## LaErS3 (space group P21/m)
r²SCAN results
mean Bader basin volume (La): 20.5 Å³
mean Bader basin volume (Er): 14.9 Å³
mean Bader basin volume (S): 27.4 Å³

## Ga<sub>6</sub>ZrSc<sub>2</sub> (space group P6/mmm)
r²SCAN results
mean Bader basin volume (Sc): 12.0 Å³
mean Bader basin volume (Zr): 15.8 Å³
mean Bader basin volume (Ga): 19.6 Å³

## FeCu<sub>7</sub>La<sub>6</sub>Sr<sub>2</sub>O<sub>20</sub> (space group Pm)
r2SCAN+U results
mean Bader basin volume (Sr): 15.9 Å³
mean Bader basin volume (La): 17.4 Å³
mean Bader basin volume (Cu): 10.0 Å³
mean Bader basin volume (Fe): 6.9 Å³
mean Bader basin volume (O): 11.9 Å³

## SnIn<sub>2</sub>PbCl<sub>6</sub> (space group R3)
r2SCAN+rVV10 results
mean Bader basin volume (Pb): 25.2 Å³
mean Bader basin volume (In): 30.3 Å³
mean Bader basin volume (Sn): 23.9 Å³
mean Bader basin volume (Cl): 30.3 Å³

## Y<sub>10</sub>Si<sub>3</sub>Sb<sub>3</sub> (space group P-62m)
r²SCAN results
mean Bader basin volume (Y): 19.2 Å³
mean Bader basin volume (Si): 35.7 Å³
mean Bader basin volume (Sb): 38.7 Å³

## Ga<sub>4</sub>AuPdSr<sub>2</sub> (space group Amm2)
r²SCAN results
mean Bader basin volume (Sr): 19.8 Å³
mean Bader basin volume (Pd): 23.1 Å³
mean Bader basin volume (Au): 26.5 Å³
mean Bader basin volume (Ga): 22.0 Å³

## Ti<sub>3</sub>La<sub>2</sub>O<sub>9</sub> (space group P2<sub>1</sub>)
r²SCAN results
mean Bader basin volume (La): 19.0 Å³
mean Bader basin volume (Ti): 7.8 Å³
mean Bader basin volume (O): 15.1 Å³

## SrMnO3 (space group Pm-3m)
r2SCAN+U results
mean Bader basin volume (Sr): 14.5 Å³
mean Bader basin volume (Mn): 6.5 Å³
mean Bader basin volume (O): 11.2 Å³